First-principles data

## PdPt$_3$GeSi$_3$ in No. 6
PET-OMAD-S (machine-learned potential) results
unit cell volume (8 atoms): 120.8 Å³

## C12H12CuN2O7S in P-1
r²SCAN+rVV10 results
unit cell volume: 661.5 Å³
number of atoms in the cell: 70

## HfGeSiS$_6$ in No. 3
MACE-MPA-0 (machine-learned potential) results
unit cell volume (Z = 1): 291.0 Å³
volume per atom: 32.34 Å³

## C15 V$_2$Ta in No. 227
PBEsol results
unit cell volume: 349.9 Å³
number of atoms in the cell: 24

## SrKSbS$_4$ in No. 11
r²SCAN+rVV10 results
unit cell volume: 398.6 Å³
number of atoms in the cell: 14

## W3Ta2 in Fmmm
PET-OMAD-S (machine-learned potential) results
unit cell volume: 328.3 Å³
number of formula units Z: 4

## Ba2SrZr2HfO9 in P-3m1
r2SCAN results
unit cell volume (Z = 1): 218.1 Å³

## TiHfS$_4$ in No. 11
r2SCAN results
unit cell volume: 226.6 Å³
number of formula units Z: 2

## RhYSi in No. 129
HSE03 results
unit cell volume (6 atoms): 112.5 Å³
volume per atom: 18.75 Å³

## PdCuInBi in P3m1
r²SCAN+rVV10 results
unit cell volume (Z = 1): 81.19 Å³

## SnWSe5 in P1
r²SCAN+rVV10 results
unit cell volume: 1391 Å³
number of atoms in the cell: 56
volume per atom: 24.84 Å³

## Y$_2$SiSe in No. 15
r2SCAN results
unit cell volume: 793.6 Å³
number of formula units Z: 8

## WMn$_4$O$_5$ in No. 87
r²SCAN+U results
unit cell volume (20 atoms): 221.2 Å³

## InGaSc$_3$N$_5$ in No. 42
r2SCAN results
unit cell volume (40 atoms): 456.2 Å³

## PtNi$_2$V in No. 139
r2SCAN results
unit cell volume: 97.92 Å³
number of atoms in the cell: 8

## MoNb$_4$V$_4$ in No. 139
PBEsol results
unit cell volume (18 atoms): 274.1 Å³